First-principles data

Ba3MgO (space group Pm-3m) by vdW-DF -> volume of the unit cell (5 atoms) 178.4 Å³
BiCuF8 (space group P-1) by HSE06+D3 -> cell volume 277.2 Å³, number of atoms in the cell 20
BaNiAs (space group P-6m2) by PET-OMat-S (machine-learned potential) -> volume of the unit cell 73.08 Å³, number of atoms in the cell 3
La4NiRh (space group P2_1/m) by DFT-r2SCAN -> cell volume V (Z = 2) 345.0 Å³
A15 InNb3 by DFT-PBEsol -> cell volume V (8 atoms) 145.0 Å³
BaMgSe2 (space group Pmmn) by r2SCAN+SOC -> volume of the unit cell 231.3 Å³, number of atoms in the cell 8
Hf2TaNbSiGe (space group C2/c) by DFT-r2SCAN -> cell volume V 431.6 Å³, number of formula units Z 4, volume per atom 17.98 Å³
NbMoSiC (space group P-6m2) by DFT-PBEsol -> unit cell volume 104.7 Å³, number of atoms in the cell 8
PdNi3Si4 (space group Pm) by GFN1-xTB (tight binding) (remark: doubtful: it relaxed to a cell whose proportions differ from the given one's by over 8%) -> unit-cell volume 114.8 Å³, number of atoms in the cell 8
α-Sn (space group Fd-3m) by MS0 -> unit-cell volume 279.3 Å³, number of atoms in the cell 8, volume per atom 34.92 Å³
Pd5Au (space group P4/mmm) by DFT-r2SCAN -> conventional cell volume (6 atoms) 92.03 Å³, volume per atom 15.34 Å³
RuO2 (space group P4_2/mnm) by DFT-HSE06 -> volume of the conventional unit cell 61.23 Å³, number of formula units Z 2, volume per atom 10.20 Å³
MgPdNiIn (space group F-43m) by DFT-HSE06 -> conventional cell volume (16 atoms) 249.9 Å³
SrO (space group P63/mmc) by rigid-ion Morse (force field) -> unit cell volume (4 atoms) 68.66 Å³
Ti2W3C5 (space group Amm2) by MACE-MPA-0 (machine-learned potential) -> unit cell volume (Z = 2) 209.2 Å³
ordered Ga0.75Al0.25N (space group P-43m) by DFT-r2SCAN -> unit cell volume (8 atoms) 89.40 Å³